Computed values

RbCoVSe3 (P21/m) by DFT-r2SCAN -> volume of the conventional unit cell 294.7 Å³, number of atoms in the cell 12
CsAu3Te2 (R3m) by DFT-HSE06 -> cell volume (hexagonal axes, 18 atoms) 778.0 Å³, volume per atom 43.22 Å³
cesium iodate (R3m, #160) by r2SCAN+rVV10 -> cell volume (hexagonal axes, 15 atoms) 295.8 Å³, volume per atom 19.72 Å³
FeNi3Ga2 (P-3m1) by DFT-r2SCAN -> unit-cell volume (6 atoms) 70.32 Å³
SrCa₂Al₄ (Immm, #71) by DFT-r2SCAN -> unit cell volume 381.6 Å³, number of atoms in the cell 14
rock salt lanthanum nitride by DFT-r2SCAN -> unit-cell volume (8 atoms) 149.3 Å³
CaYSe₂ (Imma, #74) by DFT-PBEsol -> conventional cell volume (Z = 8) 762.8 Å³, volume per atom 23.84 Å³
CsRu2O5(OH) (Cc) by DFT-r2SCAN -> unit-cell volume 540.0 Å³, number of formula units Z 4, volume per atom 13.50 Å³
lanthanum yttrium oxide (P2/m, #10) by SCAN -> conventional cell volume (10 atoms) 149.5 Å³
NiAl₂ (P-3m1, #164) by revPBE -> cell volume V 42.37 Å³, number of formula units Z 1, volume per atom 14.12 Å³
Sn₂GeSiN₄ (Pmc2₁, #26) by DFT (LDA) -> volume of the conventional unit cell 206.2 Å³, number of formula units Z 2, volume per atom 12.88 Å³
ZrTi2Al4 (I4/mmm) by DFT-HSE06 -> conventional cell volume (Z = 2) 239.3 Å³